DFT results

r²SCAN gives tetragonal AlAu4Y5 (P4/mmm) an energy above the convex hull of 44 meV per atom, a cohesive energy (E_coh) of 4.61 eV/atom, a Fermi-level density of states of 0.53 per eV per atom, an unenhanced Sommerfeld coefficient γ of 12.5 mJ/(mol K²), a density ρ of 9.03 g/cm3 and a ΔHf (incl. SOC) of -0.840 eV/atom.
r²SCAN gives orthorhombic GaMgCa (Pmmn) an energy above the convex hull of 0.0 meV per atom, a cohesive energy (E_coh) of 2.61 eV/atom, a Fermi-level density of states of 0.41 per eV per atom, an unenhanced Sommerfeld coefficient γ of 2.88 mJ/(mol K²) and a density ρ of 3.02 g/cm3.
r²SCAN gives tetragonal MgY4 (I4/mmm) an energy above the convex hull of 27 meV per atom, a cohesive energy (E_coh) of 3.66 eV/atom, a Fermi-level density of states of 0.86 per eV per atom, an unenhanced Sommerfeld coefficient γ of 10.20 mJ/(mol K²) and a density ρ of 4.05 g/cm3.
r²SCAN predicts that monoclinic In5Ir2Ti4 (P2/m) has an energy above the convex hull of 33 meV per atom, a cohesive energy (E_coh) of 4.58 eV/atom, a Fermi-level density of states of 0.35 per eV per atom, an unenhanced Sommerfeld coefficient γ of 9.0 mJ/(mol K²), a density ρ of 9.21 g/cm3 and a ΔHf (incl. SOC) of -0.487 eV/atom.
r²SCAN gives tetragonal AgPt3Sr2Sb4 (P-4m2) an energy above the convex hull of 34 meV per atom, a cohesive energy (E_coh) of 4.15 eV/atom, a Fermi-level density of states of 0.33 per eV per atom, an unenhanced Sommerfeld coefficient γ of 7.7 mJ/(mol K²), a density ρ of 9.42 g/cm3 and a ΔHf (incl. SOC) of -0.759 eV/atom.
r2SCAN+rVV10 predicts that monoclinic AuLa6As5 (C2/m) has an energy above the convex hull of 43 meV per atom, a cohesive energy (E_coh) of 5.34 eV/atom, a Fermi-level density of states of 0.48 per eV per atom, an unenhanced Sommerfeld coefficient γ of 13.6 mJ/(mol K²), a density ρ of 6.61 g/cm3 and a ΔHf (incl. SOC) of -1.631 eV/atom.
r²SCAN gives triclinic Ga13Au2 (P-1) an energy above the convex hull of 103 meV per atom, a cohesive energy (E_coh) of 2.90 eV/atom, a Fermi-level density of states of 0.35 per eV per atom, an unenhanced Sommerfeld coefficient γ of 12.3 mJ/(mol K²), a density ρ of 7.84 g/cm3 and a ΔHf (incl. SOC) of 0.005 eV/atom.
r²SCAN predicts that Sr2MgAg16 (R3m) has an energy above the convex hull of 16 meV per atom, a cohesive energy (E_coh) of 2.82 eV/atom, a Fermi-level density of states of 0.33 per eV per atom, an unenhanced Sommerfeld coefficient γ of 14.8 mJ/(mol K²) and a density ρ of 8.36 g/cm3.
r²SCAN gives LaPdAuSn2 (P21/m) an energy above the convex hull of 0.0 meV per atom, a cohesive energy (E_coh) of 4.39 eV/atom, a Fermi-level density of states of 0.37 per eV per atom, an unenhanced Sommerfeld coefficient γ of 4.35 mJ/(mol K²), a density ρ of 9.63 g/cm3 and a ΔHf (incl. SOC) of -0.795 eV/atom.
r²SCAN gives orthorhombic SnMnSb (Fddd) an energy above the convex hull of 180 meV per atom, a cohesive energy (E_coh) of 2.99 eV/atom, a Fermi-level density of states of 0.57 per eV per atom, an unenhanced Sommerfeld coefficient γ of 4.02 mJ/(mol K²), a density ρ of 7.66 g/cm3 and a ΔHf (incl. SOC) of 0.028 eV/atom.
r²SCAN predicts that monoclinic ZnCu6Mn (C2/m) has an energy above the convex hull of 9 meV per atom, a cohesive energy (E_coh) of 3.56 eV/atom, a Fermi-level density of states of 0.28 per eV per atom, an unenhanced Sommerfeld coefficient γ of 5.20 mJ/(mol K²) and a density ρ of 8.62 g/cm3.
r²SCAN predicts that hexagonal SnCu2Y (P6_3/mmc) has an energy above the convex hull of 78 meV per atom, a cohesive energy (E_coh) of 4.23 eV/atom, a Fermi-level density of states of 0.47 per eV per atom, an unenhanced Sommerfeld coefficient γ of 4.40 mJ/(mol K²), a density ρ of 7.48 g/cm3 and a ΔHf (incl. SOC) of -0.433 eV/atom.
r²SCAN predicts that SrCaAg2 (P4/mmm) has an energy above the convex hull of 45 meV per atom, a cohesive energy (E_coh) of 2.66 eV/atom, a Fermi-level density of states of 0.77 per eV per atom, an unenhanced Sommerfeld coefficient γ of 7.24 mJ/(mol K²) and a density ρ of 5.22 g/cm3.
r2SCAN+rVV10 predicts that monoclinic Pu2ThSe3 (C2/m) has an energy above the convex hull of 10 meV per atom, a cohesive energy (E_coh) of 5.50 eV/atom, a Fermi-level density of states of 0.62 per eV per atom, an unenhanced Sommerfeld coefficient γ of 8.76 mJ/(mol K²), a density ρ of 10.46 g/cm3 and a ΔHf (incl. SOC) of -1.811 eV/atom.
r2SCAN+rVV10 gives RbCe2S4 (Pnma) an energy above the convex hull of 14 meV per atom, a cohesive energy (E_coh) of 5.22 eV/atom, a Fermi-level density of states of 1.52 per eV per atom, an unenhanced Sommerfeld coefficient γ of 25.13 mJ/(mol K²) and a density ρ of 4.23 g/cm3.
r²SCAN predicts that tetragonal Ni14WMg (P4/mmm) has an energy above the convex hull of 36 meV per atom, a cohesive energy (E_coh) of 4.69 eV/atom, a Fermi-level density of states of 0.92 per eV per atom, an unenhanced Sommerfeld coefficient γ of 34.9 mJ/(mol K²), a density ρ of 9.66 g/cm3 and a ΔHf (incl. SOC) of -0.013 eV/atom.
r²SCAN gives Tb4IrIn (F-43m) (remark: 4f levels left out) an energy above the convex hull of 0.0 meV per atom, a Fermi-level density of states of 0.61 per eV per atom, an unenhanced Sommerfeld coefficient γ of 8.64 mJ/(mol K²), a density ρ of 9.82 g/cm3 and a ΔHf (incl. SOC) of -0.688 eV/atom.
r²SCAN gives Ta3Ru4Zn (P4/mmm) an energy above the convex hull of 0.0 meV per atom, a cohesive energy (E_coh) of 6.78 eV/atom, a Fermi-level density of states of 0.46 per eV per atom, an unenhanced Sommerfeld coefficient γ of 8.72 mJ/(mol K²), a density ρ of 13.94 g/cm3 and a ΔHf (incl. SOC) of -0.472 eV/atom.
r²SCAN predicts that orthorhombic Cr2Zr4Ge5 (Ibam) has an energy above the convex hull of 41 meV per atom, a cohesive energy (E_coh) of 5.08 eV/atom, a Fermi-level density of states of 0.49 per eV per atom, an unenhanced Sommerfeld coefficient γ of 12.6 mJ/(mol K²) and a density ρ of 7.11 g/cm3.
r²SCAN gives monoclinic ScY2CaS4 (P2/m) an energy above the convex hull of 41 meV per atom, a cohesive energy (E_coh) of 5.51 eV/atom, a Fermi-level density of states of 0.41 per eV per atom, an unenhanced Sommerfeld coefficient γ of 7.76 mJ/(mol K²) and a density ρ of 3.95 g/cm3.
r²SCAN predicts that tetragonal Ru2GdSi2 (I4/mmm) has an energy above the convex hull of 0.0 meV per atom, a cohesive energy (E_coh) of 6.13 eV/atom, a Fermi-level density of states of 0.46 per eV per atom, an unenhanced Sommerfeld coefficient γ of 5.40 mJ/(mol K²) and a density ρ of 8.25 g/cm3.
r²SCAN predicts that Y2MgTiN (P4/mmm) has an energy above the convex hull of 86 meV per atom, a cohesive energy (E_coh) of 4.67 eV/atom, a Fermi-level density of states of 0.63 per eV per atom, an unenhanced Sommerfeld coefficient γ of 7.45 mJ/(mol K²) and a density ρ of 4.28 g/cm3.
r²SCAN predicts that orthorhombic Ga9Co3Sm2 (Cmcm) has an energy above the convex hull of 8 meV per atom, a Fermi-level density of states of 0.38 per eV per atom, an unenhanced Sommerfeld coefficient γ of 12.6 mJ/(mol K²) and a density ρ of 8.33 g/cm3.
r²SCAN gives monoclinic Pt3Pd2B2 (C2/m) an energy above the convex hull of 63 meV per atom, a cohesive energy (E_coh) of 5.59 eV/atom, a Fermi-level density of states of 0.35 per eV per atom, an unenhanced Sommerfeld coefficient γ of 5.74 mJ/(mol K²), a density ρ of 14.95 g/cm3 and a ΔHf (incl. SOC) of -0.193 eV/atom.